{"formula": "monoclinic (NH4)2Ni(SO4)2·6H2O", "sg": "No. 14", "xc": "r²SCAN+U+rVV10", "Bader volume averaged over N sites [Å^3]": 15.8, "Bader volume averaged over H sites [Å^3]": 2.0, "Bader volume averaged over Ni sites [Å^3]": 8.9, "Bader volume averaged over S sites [Å^3]": 3.6, "Bader volume averaged over O sites [Å^3]": 16.8}
{"formula": "tetragonal CaAu6Ge2", "sg": "No. 123", "xc": "r2SCAN", "Bader volume averaged over Ca sites [Å^3]": 14.2, "Bader volume averaged over Au sites [Å^3]": 20.5, "Bader volume averaged over Ge sites [Å^3]": 17.7}